r2SCAN+rVV10 gives La8IrSe4S3 (R-3m, #166) a normalized first moment of the occupied Se 4p projected density of states about EF of -4.15 eV, a S 3p electron count per atom (filled states) of 4.5 and a normalized first moment of the occupied S 3p projected density of states about EF of -4.53 eV.

r²SCAN gives MoCo (P4/mmm, #123) a mass per unit volume of 9.78 g cm⁻³, a formation energy ΔEcp relative to the most competing phases of 100 meV/atom, a crystal binding energy relative to isolated atoms of 5.08 eV per atom and a N(EF) of 0.48 per eV per atom.

r2SCAN (on a learned potential's structures, which DFT didn't relax again where its forces were small, with any size correction from that potential's own relaxations) gives LaAuO3 (Pbcm) (remark: here with no correction for the supercell's size) an O vacancy migration barrier along the lowest-energy path of 0.91 eV.

r2SCAN+rVV10 predicts that TlNbOCl4 (C2, #5) has a hole band mass in a direction inclined at 4° to [001] of 0.39 m₀, a b-axis hole mass mh,b of 1.6 m₀ and a hole eff. mass (4° from bc-plane normal) of 2.4 m₀.

r²SCAN gives RbScO2 (P6_3/mmc, #194) (uniaxial [1-100] strain of +2%, laterally clamped) (remark: without LO-TO splitting) a maximum zone-center phonon frequency (no LO-TO splitting) of 589 cm-1.

SevenNet-l3i5 (machine-learned potential) predicts that BiTlF6 (R-3, #148) has a volume of 20 Å³ per atom.

r²SCAN predicts that MgV5O12 (C2, #5) (uniaxial strain ∥ [100]: +2%) has a volume of 13 Å³ per atom.

r2SCAN+rVV10 predicts that Sn replacing As (SnAs) in In4NP2As (Pm, #6) (1 out of 4) has a computed electronic gap between occupied and empty levels of 0.000 eV.

r2SCAN+rVV10 shifted to the HSE06 gap predicts that CsTbGeS4 (P2_1, #4) has a n(0) of 2.19, a high-frequency dielectric constant ε∞ of 4.79, a real part of the complex refractive index at 589 nm of 2.28, an optical birefringence (λ → ∞) of 0.088, a double refraction for 589 nm light of 0.108 and an Abbe number of 18.

r2SCAN shifted to the HSE06 gap gives Rb(H2SO4)(HSO4) (P2_1/c, #14) an E_onset (direct absorption, α = 1/μm) of 8.97 eV, a computed absorption onset energy minus bandgap of 1.24 eV, an E_onset (direct absorption, α = 10/μm) of 9.80 eV, a direct-transition absorption coefficient α(589 nm) of 0.00 per μm and an ideal solar cell efficiency for a 0.5 μm thick absorber with direct absorption only of 0.0 %.

HSE06 gives V4TiC5 (R-3m, #166) a density of electronic states g(E) within roughly 0.2 eV on either side of the Fermi level of 0.227 states/eV per atom.

HSE06 predicts that a random alloy of In0.108Ga0.892P (F-43m) has a computed E_gap with SO coupling of 2.23 eV, a computed smallest direct gap of 2.64 eV and a computed bowing parameter b of the energy gap of 0.08 eV.

r2SCAN+rVV10 predicts that C12H12Cu3N8 (P-1, #2) has a H 1s electron count per atom (filled states) of 0.7 and a normalized first moment of the occupied H 1s projected density of states about the VBM of -7.52 eV.

r2SCAN+rVV10 predicts that InSe (Pnnm) (at 300 K) has a median mean free path of heat-carrying phonons of 52 nm, a v_median of heat-carrying phonons of 1.8 km s⁻¹ and a τ_median of heat-conducting phonons of 27 ps.

rSCAN gives K2YSbTe4 (P2/m, #10) (remark: doubtful: it includes the strain energy of another functional's geometry) a formation energy per atom of -1.1 eV per atom.

r2SCAN+U gives NaAg2CuF6 (P2_1/c, #14) a magnetic moment at the Ag site of 0.07 Bohr magnetons and a magnetic moment at the Cu site of 1.16 Bohr magnetons.